{"compound": "tetragonal CsNa2SbSe4", "space_group": "I-42m", "method": "r²SCAN+rVV10", "unit cell volume [Å³]": 526.1, "number of formula units Z": 2}
{"compound": "orthorhombic ZrNiP", "space_group": "Pnma", "method": "DFT (r2SCAN)", "conventional cell volume (12 atoms) [Å³]": 169.1, "volume per atom [Å³]": 14.09}
{"compound": "rhombohedral Cd5S3Te2", "space_group": "R3m", "method": "PET-OMAD-S (machine-learned potential)", "unit-cell volume (hexagonal axes) [Å³]": 847.7, "number of formula units Z": 3}
{"compound": "tetragonal AgCuInGaSe4", "space_group": "I-4", "method": "r²SCAN+rVV10", "conventional cell volume [Å³]": 389.4, "number of atoms in the cell": 16, "volume per atom [Å³]": 24.34}
{"compound": "SrBePH", "space_group": "P3m1", "method": "MACE-MPA-0 (machine-learned potential)", "unit cell volume (4 atoms) [Å³]": 61.65, "volume per atom [Å³]": 15.41}
{"compound": "rhombohedral Zn3In2N4", "space_group": "R3m", "method": "DFT (r2SCAN)", "cell volume (hexagonal axes, 27 atoms) [Å³]": 383.4}
{"compound": "monoclinic Sr2Ag2Sn", "space_group": "C2/c", "method": "DFT (r2SCAN)", "unit-cell volume (20 atoms) [Å³]": 556.2, "volume per atom [Å³]": 27.81}
{"compound": "cubic LiNbRhTl", "space_group": "F-43m", "method": "MS1", "unit cell volume (16 atoms) [Å³]": 253.5, "volume per atom [Å³]": 15.84}
{"compound": "tetragonal calcium nickel nitride", "space_group": "P42/mmc", "method": "DFT (r2SCAN)", "volume of the unit cell [Å³]": 87.54, "number of atoms in the cell": 6}
{"compound": "monoclinic SrSn2Te3", "space_group": "C2/m", "method": "DFT (r2SCAN)", "unit cell volume (Z = 2) [Å³]": 413.5, "volume per atom [Å³]": 34.45}
{"compound": "cubic Ca3MgSe4", "space_group": "Pm-3m", "method": "DFT (r2SCAN)", "volume of the conventional unit cell (Z = 1) [Å³]": 199.6, "volume per atom [Å³]": 24.96}
{"compound": "cubic Ni3Fe", "space_group": "Fm-3m", "method": "DFT-PBEsol", "cell volume (Z = 4) [Å³]": 170.9}
{"compound": "RbVO2", "space_group": "I-42d", "method": "r²SCAN+U+rVV10", "conventional cell volume (16 atoms) [Å³]": 266.4}
{"compound": "tetragonal La-4310", "space_group": "I4/mmm", "method": "DFT (r2SCAN)", "unit cell volume (Z = 2) [Å³]": 409.7, "volume per atom [Å³]": 12.05}
{"compound": "trigonal BaLaAg2Zn2", "space_group": "P-3m1", "method": "r²SCAN+SOC", "unit cell volume (Z = 1) [Å³]": 158.0}
{"compound": "NiI2Br2", "space_group": "C2/m", "method": "r²SCAN+rVV10", "unit cell volume (10 atoms) [Å³]": 285.3}